First-principles data

MgPdBi [F-43m, no. 216] by PET-OMAD-S (machine-learned potential) -> unit cell volume (Z = 4) 264.3 Å³
Mg2Pd3Sn [P-3m1, no. 164] by r2SCAN -> conventional cell volume (6 atoms) 98.34 Å³, volume per atom 16.39 Å³